{"compound": "As2Te3", "space_group": "P2_1/c", "method": "r²SCAN+rVV10", "computed VBM–CBM gap [eV]": 0.56, "measured": "band gap = 1.0 eV"}
{"compound": "GaMg4Sn3Sr2", "space_group": "P-4m2", "method": "DFT (r2SCAN)", "density ρ [g/cm3]": 4.30}
{"compound": "SrCoB", "space_group": "P4/nmm", "method": "r²SCAN+rVV10", "resistivity × MFP, worst axis [×10⁻¹⁶ Ω m²]": 73.9}
{"compound": "Al4Ti5", "space_group": "P6_3/mcm", "system": "on the lattice of Zr5Al4", "method": "r²SCAN+D3(BJ)-ATM", "density of electronic states g(E) within roughly 0.4 eV on either side of the Fermi level [states/eV per atom]": 0.940, "electron spin polarization in an energy window around E_F [%]": -2.03, "maximum spin magnetic moment on a single atom [μB]": 0.935}
{"compound": "Hf5Te4", "space_group": "I4/m", "system": "+4.5% shear strain between [001] and [100]", "method": "DFT-PBEsol", "density of electronic states g(E) within roughly 0.2 eV on either side of the Fermi level [states/eV per atom]": 0.528, "E(ε) − E(0) [meV atom⁻¹]": 8.778, "shearing stress (τ) [GPa]": 2.658}
{"compound": "AuCa2P", "space_group": "Fm-3m", "method": "MS2", "E_form [eV/atom]": -0.89}
{"compound": "AlGaS3", "space_group": "Cmc2_1", "system": "at 600 K", "method": "r²SCAN+rVV10", "phonon frequency below which 50% of the heat is carried [cm⁻¹]": 58, "phonon frequency below which 90% of the heat is carried [cm⁻¹]": 144}
{"compound": "Rh (100) (Fm-3m)/Ca4Al6O13 (100) (I-43m) junction", "method": "r²SCAN+rVV10", "remark": "this method failed a lab check: work of separation", "ideal work of separation (W_sep) [J m-2]": 0.88}
{"compound": "N2TiZn", "space_group": "P3m1", "method": "r²SCANh", "computed VBM–CBM gap [eV]": 2.04}
{"compound": "FeO6Sr2W", "space_group": "Fm-3m", "system": "spins ferromagnetic", "method": "DFT-PBEsol", "remark": "doubtful", "net magnetization [μB per atom]": 0.15}
{"compound": "Hg4Mg2SSe5", "space_group": "P1", "method": "PET-MAD-S 1.6 (machine-learned potential)", "E_form [eV/atom]": -0.65}
{"compound": "In5Mg2Pd", "space_group": "Cmcm", "method": "DFT (r2SCAN)", "E_form [eV/atom]": -0.23}
{"compound": "Ba2BiO6Y", "space_group": "R-3", "method": "r²SCAN+rVV10", "net magnetization [μB per atom]": 0.00}
{"compound": "CsNpO6U", "space_group": "Imma", "method": "r²SCAN shifted to the HSE06 gap", "refractive index at 589 nm for light polarized along a": 2.08, "refractive index for 589 nm light polarised parallel to the b-axis": 2.02, "n_c(589 nm)": 2.04}
{"compound": "BaClLuO6", "space_group": "P312", "method": "DFT-PBEsol", "Voigt–Reuss–Hill shear modulus [GPa]": 33.70, "E_VRH [GPa]": 89.75, "elastic modulus C11 [GPa]": 183.6, "elastic modulus C12 [GPa]": 112.1, "elastic modulus C13 [GPa]": 46.07}
{"compound": "SrZr0.125Sn0.875O3", "space_group": "Pnma", "system": "randomly mixed alloy", "method": "hybrid DFT (HSE06)", "computed VBM–CBM gap [eV]": 4.16}
{"compound": "Tl(0001) on BAs(110) (zinc blende structure)", "method": "r²SCAN+rVV10 with HSE06 band edges", "φ_Bn [eV]": 1.46}
{"compound": "Ca4Bi2O", "space_group": "P21/m", "method": "r²SCAN+rVV10", "Bi 6s electron count per atom (filled states)": 1.8, "Bi 6s-band center vs. VBM (occupied states) [eV]": -10.03, "Bi 6p electron count per atom (filled states)": 4.9, "Bi 6p-band center vs. VBM (occupied states) [eV]": -1.43, "O 2p electron count per atom (filled states)": 5.4, "O 2p-band center vs. VBM (occupied states) [eV]": -3.91}
{"compound": "Co3NNi", "space_group": "Pm-3m", "method": "r²SCAN with spin–orbit coupling", "m_orb(Co) for M ∥ a [μB]": 0.049, "m_orb(Ni) for M ∥ a [μB]": 0.053, "m_orb(N) for M ∥ a [μB]": 0.003}
{"compound": "Ga5La3O14Pd", "space_group": "P321", "method": "DFT (r2SCAN)", "energy above the convex hull [meV atom⁻¹]": 0.0, "cohesive energy [eV/atom]": 5.50, "density ρ [g/cm3]": 6.01}
{"compound": "film of Ti2AlN on 6H-SiC (000-1)", "method": "DFT (r2SCAN)", "specific interfacial energy [J m-2]": -0.62}
{"compound": "AlGaMn2", "space_group": "P4/mmm", "method": "optB86b-vdW", "net magnetization [μB per atom]": 0.91}
{"compound": "SiTe2", "space_group": "I-42d", "system": "holes", "method": "r²SCAN with spin–orbit coupling", "remark": "The undoped crystal's own electrons and holes change the coefficient by 10 μV/K or more up to 10¹⁸ per cm³ at 900 K, and the second set's often at heavier doping and lower temperature too. Those values hang on the gap, and on giving electrons and holes the same relaxation time. r2SCAN usually makes a gap too narrow. HSE06 gives these bands a gap of 1.35 eV", "absolute Seebeck coefficient S(T = 300 K) at doping level N = 1e+18 cm⁻³ [uV/K]": 410, "absolute Seebeck coefficient S(T = 300 K) at doping level N = 1e+19 cm⁻³ [uV/K]": 220, "absolute Seebeck coefficient S(T = 300 K) at doping level N = 1e+20 cm⁻³ [uV/K]": 87, "absolute Seebeck coefficient S(T = 300 K) at doping level N = 1e+21 cm⁻³ [uV/K]": 59}
{"compound": "Al5GaN6", "space_group": "P3m1", "method": "DFT-PBEsol", "remark": "without LO-TO splitting", "highest phonon wavenumber at q = 0 (without LO–TO splitting) [cm⁻¹]": 850}
{"compound": "In5RbS8", "space_group": "C2/m", "system": "S_In, site 4i at 0.21 0 0.84", "method": "r²SCAN with HSE06 band edges", "remark": "further charges may be stable", "300 K emission peak width (FWHM) for capture of a VBM hole by the -1 charge state [eV]": 0.43}
{"compound": "BaNi2Sb2", "space_group": "P2_1/m", "method": "DFT (r2SCAN)", "ε_2 at 3 eV excluding the intraband (Drude) term": 9.3, "ε_2 at 5 eV excluding the intraband (Drude) term": 6.3}
{"compound": "Co4GeMn3", "space_group": "I4/mmm", "method": "DFT (r2SCAN)", "Mn 3d projected DOS at the Fermi level (states/eV per Mn atom)": 0.68, "Co 3d projected DOS at the Fermi level (states/eV per Co atom)": 0.62, "Ge 4s projected DOS at the Fermi level (states/eV per Ge atom)": 0.034, "Ge 4p projected DOS at the Fermi level (states/eV per Ge atom)": 0.11}
{"compound": "CdP4Zn", "space_group": "Pc", "system": "+3% shear strain between [010] and [001]", "method": "DFT-PBEsol", "E(ε) − E(0) [meV atom⁻¹]": 2.201, "shearing stress (τ) [GPa]": 1.119}
{"compound": "BiIrNiO6", "space_group": "P4_2nm", "method": "r²SCAN+U", "abs(C_Q) for Ni [MHz]": 3.93, "highest Ni NQR frequency [MHz]": 1.98}
{"compound": "1L-In2Se3-tet/1L-ZnPS3", "method": "r²SCAN+rVV10", "binding energy per unit area [meV Å⁻²]": 12.47, "interlayer distance [Å]": 3.535, "interface dipole (ID) [eV]": 0.027}
{"compound": "Zr5Pb3Si", "space_group": "P63/mcm", "method": "DFT (r2SCAN)", "Drude plasma frequency [eV]": 2.63, "r.m.s. Fermi speed [×10⁵ m/s]": 3.13, "bulk resistivity × electron mean free path [×10⁻¹⁶ Ω m²]": 23.7, "lowest Drude plasma frequency [eV]": 2.11, "ω_p,max [eV]": 3.44, "ρ_0λ along the best axis [×10⁻¹⁶ Ω m²]": 15.8}
{"compound": "BaCoF5", "space_group": "C2/m", "method": "r²SCAN+U", "average on-site plus induced spin moment μ_s per Co [μB]": 4}